Simulation summary

crystal & symmetry & theory & remark & result & expt. \\
\hline
cadmium cobalt bromide Cd2CoBr6 & P-31m & r2SCAN+U+rVV10 & - & ΔE_hull 9 meV per atom; mass density 5.11 g/cm^3 & - \\
cesium bismuth tin telluride CsBiSnTe3 & P21/m & r2SCAN+rVV10 & - & ΔE_hull 0.0 meV per atom; cohesive energy 2.97 eV/atom; mass density 5.70 g/cm^3; spin-orbit-corrected formation energy per atom -0.545 eV/atom & - \\
BaTcF6 & R-3 & r2SCAN meta-GGA & - & ΔE_hull 0.0 meV per atom; cohesive energy 4.92 eV/atom; mass density 5.05 g/cm^3 & - \\
ZnTi2Sn2O7 & C2/c & r2SCAN+rVV10 & - & ΔE_hull 161 meV per atom; cohesive energy 5.50 eV/atom; mass density 4.51 g/cm^3; spin-orbit-corrected formation energy per atom -2.297 eV/atom & - \\
sodium samarium terbium selenide Na2SmTbSe4 & P2/m & r2SCAN+rVV10 & 4f levels left out & ΔE_hull 1 meV per atom; mass density 5.42 g/cm^3 & - \\
PbVSbO6 & P312 & r2SCAN meta-GGA & - & ΔE_hull 75 meV per atom; cohesive energy 4.86 eV/atom; mass density 6.42 g/cm^3; spin-orbit-corrected formation energy per atom -1.809 eV/atom & - \\
cesium copper cadmium fluoride Cs3CuCd2F9 & C2/m & r2SCAN+U & - & ΔE_hull 13 meV per atom; mass density 5.62 g/cm^3 & - \\
C6H4BrClO & P21/c & r2SCAN+rVV10 & - & ΔE_hull 246 meV per atom; cohesive energy 4.88 eV/atom; mass density 2.10 g/cm^3 & - \\
Cs2SO3 & P-3m1 & r2SCAN meta-GGA & - & ΔE_hull 102 meV per atom; cohesive energy 3.98 eV/atom; mass density 4.05 g/cm^3 & - \\
Ba5Re3O15(NO3) & P63cm & r2SCAN meta-GGA & - & ΔE_hull 0.0 meV per atom; cohesive energy 5.60 eV/atom; mass density 6.06 g/cm^3; spin-orbit-corrected formation energy per atom -2.307 eV/atom & - \\
C16H14CoN4O2S2 & P-1 & r2SCAN+rVV10 & - & ΔE_hull 253 meV per atom; cohesive energy 5.01 eV/atom; mass density 1.66 g/cm^3 & - \\
barium lanthanum fluoride BaLa2F8 & C2/m & r2SCAN meta-GGA & - & ΔE_hull 39 meV per atom; cohesive energy 5.93 eV/atom; mass density 5.35 g/cm^3 & - \\
CsCl-type TlBr & Pm-3m & r2SCAN+rVV10 & - & ΔE_hull 0.0 meV per atom; cohesive energy 2.87 eV/atom; mass density 7.68 g/cm^3; spin-orbit-corrected formation energy per atom -0.868 eV/atom & cohesive energy = 2.4 eV per atom, density = 7.56 g/cm³ (cubic, 298 K), formation enthalpy = -41.5 kcal/mol (298 K) \\
Hf2ON2 & P1 & r2SCAN meta-GGA & - & ΔE_hull 1 meV per atom; cohesive energy 7.49 eV/atom; mass density 10.49 g/cm^3; spin-orbit-corrected formation energy per atom -2.462 eV/atom & - \\
Ag5IO6 & R-3c & r2SCAN meta-GGA & - & ΔE_hull 0.0 meV per atom; cohesive energy 2.99 eV/atom; mass density 7.74 g/cm^3; spin-orbit-corrected formation energy per atom -0.255 eV/atom & - \\
Zn4(C2O4)(PO4)2·2H2O & P21/c & r2SCAN+rVV10 & - & ΔE_hull 24 meV per atom; cohesive energy 4.73 eV/atom; mass density 3.72 g/cm^3 & - \\
calcium tin telluride Ca5Sn2Te2 & Cmce & r2SCAN+rVV10 & - & ΔE_hull 0.0 meV per atom; cohesive energy 3.87 eV/atom; mass density 4.22 g/cm^3; spin-orbit-corrected formation energy per atom -1.308 eV/atom & - \\
lithium aluminum bromide LiAlBr4 & I-4 & r2SCAN+rVV10 & - & ΔE_hull 7 meV per atom; cohesive energy 3.31 eV/atom; mass density 3.29 g/cm^3 & - \\
rubidium sodium cobalt fluoride Rb2NaCoF6 & Immm & r2SCAN+U & - & ΔE_hull 0.0 meV per atom; mass density 4.11 g/cm^3 & - \\
calcium bismuth oxide CaBi2O4 & Pnma & r2SCAN meta-GGA & - & ΔE_hull 114 meV per atom; cohesive energy 4.33 eV/atom; mass density 8.20 g/cm^3; spin-orbit-corrected formation energy per atom -1.632 eV/atom & - \\
rubidium lead nickel bromide Rb2PbNiBr6 & Fm-3m & r2SCAN+U+rVV10 & - & ΔE_hull 58 meV per atom; mass density 4.64 g/cm^3; spin-orbit-corrected formation energy per atom -1.249 eV/atom & - \\
cubic K2MnF6 & - & r2SCAN+U & - & ΔE_hull 5 meV per atom; mass density 3.06 g/cm^3 & density = 2.891 g/cm³ (cubic, K2PtCl6 type, X-ray diffraction) \\
Rb2(N3)I & P4/mbm & r2SCAN+rVV10 & - & ΔE_hull 0.0 meV per atom; cohesive energy 3.66 eV/atom; mass density 3.68 g/cm^3; spin-orbit-corrected formation energy per atom -0.737 eV/atom & - \\
GdYO2Te & I4mm & r2SCAN meta-GGA & - & ΔE_hull 1 meV per atom; cohesive energy 6.44 eV/atom; mass density 6.91 g/cm^3; spin-orbit-corrected formation energy per atom -3.217 eV/atom & - \\
rubidium strontium uranium sulfide Rb2SrUS4 & P2/m & r2SCAN+rVV10 & - & ΔE_hull 0.0 meV per atom; cohesive energy 4.65 eV/atom; mass density 4.43 g/cm^3 & - \\
rubidium barium uranium oxide Rb2Ba2UO6 & C2/m & r2SCAN meta-GGA & - & ΔE_hull 28 meV per atom; cohesive energy 5.37 eV/atom; mass density 5.28 g/cm^3; spin-orbit-corrected formation energy per atom -2.837 eV/atom & - \\
paraelectric hexagonal YMnO3 & - & r2SCAN+U & - & ΔE_hull 22 meV per atom; mass density 5.10 g/cm^3 & YMnO3 (hexagonal, P63cm): density = 5.14 g/cm³ (single crystal) \\
C10H12O2S4W & P-1 & r2SCAN+rVV10 & - & ΔE_hull 193 meV per atom; cohesive energy 4.75 eV/atom; mass density 2.26 g/cm^3; spin-orbit-corrected formation energy per atom -0.209 eV/atom & - \\
Y3CmZr4O14 & R-3m & r2SCAN meta-GGA & - & ΔE_hull 42 meV per atom; cohesive energy 7.32 eV/atom; mass density 6.26 g/cm^3; total moment μ_tot 7 μB per formula unit; spin-orbit-corrected formation energy per atom -3.745 eV/atom & - \\
tungsten nitride WN2 & P6422 & r2SCAN meta-GGA & - & ΔE_hull 173 meV per atom; cohesive energy 6.15 eV/atom; mass density 5.65 g/cm^3; spin-orbit-corrected formation energy per atom -0.277 eV/atom & WN2 (phase not stated): density = 7.7 g/cm³ (298 K) \\
BaGd2Cl8 & C2/m & r2SCAN+rVV10 & - & ΔE_hull 21 meV per atom; cohesive energy 4.71 eV/atom; mass density 4.48 g/cm^3 & - \\
C7H9N3O2 & P-1 & r2SCAN+rVV10 & - & ΔE_hull 239 meV per atom; cohesive energy 4.74 eV/atom; mass density 1.48 g/cm^3 & - \\